orthorhombic silver indium sulfide (Pna21, #33); r²SCAN; dE_g/dT at 300 K: -0.19 meV/K; zero-point renormalization of the band gap: -80 meV; vibrational correction to the energy gap at 300 K including zero-point motion: -105 meV; temperature-induced bandgap shift from 0 K to 300 K: -25 meV; mean optical dielectric constant: 6.40
orthorhombic CuZnAuO4 (Imma, #74); r²SCAN; V/N: 13 Å³/atom
tetragonal MgIn2GeN4 (I-42m, #121); r²SCAN; bulk elastic modulus: 149 GPa
Pd3Si (Pnma); r²SCAN; a-axis resistivity at 300 K: 30 μΩ cm; 300 K resistivity in the b direction: 19 μΩ cm; ρ_c(300 K): 26 μΩ cm
Co4RhAl5 (P4/mmm); r²SCAN; plasma energy: 3.95 eV; rms electron group velocity at E_F: 5.42 ×10⁵ m/s; bulk resistivity × electron mean free path: 17.9 ×10⁻¹⁶ Ω m²; ω_p,min: 2.68 eV; max. plasma freq.: 4.46 eV; resistivity–mean free path product along the best axis: 13.5 ×10⁻¹⁶ Ω m²
tetragonal Hf2NbPd9 (P4/mmm, #123); r²SCAN; magnitude of the Nb spin magnetic moment with spin-orbit coupling: 0.77 μB; net spin magnetic moment including spin–orbit interaction: 1.18 μB per formula unit
K2TiO3 (Cmcm); r²SCAN; formation energy from the elements: -2.7 eV per atom; vs experimental value: formation enthalpy = -1610 kJ/mol, or -2.781 eV/atom
trigonal Zn8I2O15 (P-31m, #162); r²SCAN; formation energy from the elements: -1.0 eV per atom